Computed values

BaFe2P4O14 (P-1) was studied in r2SCAN+U, where its unit cell volume equals 283.9 Å³ and its number of formula units Z equals 1.
Na3VO4 (Pnma) was studied in r²SCAN, where its unit cell volume equals 456.6 Å³ and its number of atoms in the cell equals 32.
Within PBEsol, rock-salt tantalum mononitride is found to have a unit cell volume of 84.01 Å³, a number of formula units Z of 4 and a volume per atom of 10.50 Å³.
AgLiB2Si2 (P-3m1) was studied in PBE, where its unit cell volume (Z = 1) equals 81.96 Å³.
Within r²SCAN, AlNi6Ge (Fm-3m) is found to have a unit cell volume (Z = 4) of 351.7 Å³.
aluminum diboride (P6/mmm) was studied in PW91, where its unit cell volume (Z = 1) equals 26.20 Å³.
Within HSE06+D3, TlLiSe (Pnma) is found to have a unit cell volume (Z = 4) of 256.9 Å³ and a volume per atom of 21.41 Å³.
Within PBEsol, InPt2Ti2Sb (I-42d) is found to have a unit cell volume (Z = 4) of 465.8 Å³.